Calculated properties

| Crystal | Symmetry | Theory | Result |
|---|---|---|---|
| B5NP2As2 | R3m | r2SCAN | volume of the conventional unit cell (hexagonal axes) 341.3 Å³; number of formula units Z 3 |
| BrF₃ | Cmc2₁, orthorhombic | r2SCAN+D3(BJ) | volume of the conventional unit cell (Z = 4) 251.2 Å³; volume per atom 15.70 Å³ |
| Hf4PdPtNi2Si4 | Pm | PBEsol | volume of the conventional unit cell (Z = 1) 203.7 Å³ |
| SnCs₂S₂O₈ | R-3m, rhombohedral | PBEsol | volume of the conventional unit cell (hexagonal axes, Z = 3) 637.7 Å³; volume per atom 16.35 Å³ |